First-principles data

formula & symmetry & functional & result \\
\hline
Ir9Ta2Zr & P4/mmm, tetragonal & r2SCAN meta-GGA & magnitude of e²qQ/h at the Ta site 89.5 MHz; highest NQR transition frequency for Ta 19.2 MHz \\
Rb3Mg2SnBr9 & P-3m1 & r2SCAN + SOC & spin splitting of the valence band 0.00 meV; valence-band spin-splitting constant 0.00 eV Å; CB spin splitting 0.00 meV; SOC-induced spin-splitting parameter α (conduction band) 0.00 eV Å \\
Cs2SeTe2V & C2/m, monoclinic & r2SCAN+rVV10 & net magnetic moment μ 0.00 Bohr magnetons per atom \\
Hf2In & I4/mcm & r2SCAN meta-GGA & compression modulus 112 GPa \\